Simulation summary

| Crystal | Space group | Theory | Remark | Result |
|---|---|---|---|---|
| alpha-gallium phosphate | P3$_{1}$21 | r2SCAN | - | total spin moment 0.00 μB/formula unit |
| orthorhombic ZrCr$_{2}$N$_{4}$ | Pbcn | r2SCAN | - | total spin moment 0.00 μB/formula unit |
| BaEr2CuO5 | Pnma | r²SCAN0 | in its own antiferromagnetic order; 4f moments left out | magnetic moment 0.00 μB per formula unit |
| monoclinic Al$_{31}$Ge$_{16}$AsTe$_{16}$ | P2 | r2SCAN | - | net magnetisation 0.00 μB per formula unit |
| orthorhombic VTiHf$_{2}$O$_{8}$ | Pmm2 | r2SCAN | another spin order may be lower | total magnetic moment 1.00 μB per formula unit |
| trigonal ULi$_{2}$F$_{6}$ | P31m | r²SCAN+U | - | total spin moment per formula unit 0.00 μB |
| cubic OsFeSi$_{2}$ | Fm-3m | r2SCAN | - | total magnetic moment 0.00 μB per formula unit |
| orthorhombic sodium amidoborane | Pbca | r²SCAN+rVV10 | - | net magnetic moment 0.00 μB per formula unit |
| hexagonal BiSrK | P6$_{3}$/mmc | r2SCAN | - | magnetic moment per formula unit 0.00 μB |
| cinnabar HgTe | P3121 | r²SCAN+rVV10 | - | magnetic moment per formula unit 0.00 μB |
| monoclinic Zr$_{3}$LuS$_{6}$ | C2/m | PBEsol | - | total magnetic moment 0.00 μB per formula unit |
| orthorhombic Co$_{4}$IrFe | Pmmm | PBEsol | not the ground state | magnetic moment 8.00 μB per formula unit |
| Zr8C4O3 | R-3m | LDA | - | total spin moment 0.00 μB per formula unit |
| tetragonal FeNb$_{2}$B$_{2}$ | P4/mbm | r2SCAN | - | magnetic moment 0.00 μB per formula unit |
| Ag3AsO4 | P-43n | r2SCAN | - | magnetic moment 0.00 μB per formula unit |
| orthorhombic CsAsO$_{3}$ | Pbcm | r²SCAN+rVV10 | - | magnetic moment per formula unit 0.00 μB |